[r2SCAN+rVV10] C2F5La4 [Immm]: total spin moment = 0.00 μB/formula unit
[r2SCAN meta-GGA] GeO7Y3 [C2221]: total spin moment = 1.00 μB per formula unit
[r2SCAN meta-GGA] Hf3P6Sc2 [C2/m]: net magnetic moment = 0.00 μB/formula unit
[r2SCAN meta-GGA] AsCs5I3K [Amm2]: total spin moment = 0.00 μB/formula unit
[r2SCAN+D4] F6NP3 [P63/m]: net moment = 0.00 μB per formula unit
[r2SCAN meta-GGA] Hf2Nb3S2 [I4/mmm]: net moment = 0.00 μB/formula unit
[r2SCAN meta-GGA] Li7AsF4 [I4/mmm]: net magnetic moment = 0.00 μB/formula unit
[r2SCAN meta-GGA] Pd5Pt2Au [C2/m]: total magnetic moment per formula unit = 1.09 μB
[r2SCAN meta-GGA] B2Fe5Si [I4/mcm]: total spin moment = 11.3 μB/formula unit
[HSE06 hybrid DFT] Ba3MnO4 [R-3c] (remark: other calculations of this phase find no net moment): net magnetic moment per formula unit = 3.00 μB
[HSE06 hybrid DFT] Mg3Nb6O11 [P-3m1]: magnetic moment = 0.00 μB per formula unit
[r2SCAN+D4] Bi3Cl9Ga2Te3 [P3m1]: magnetic moment per formula unit = 0.00 μB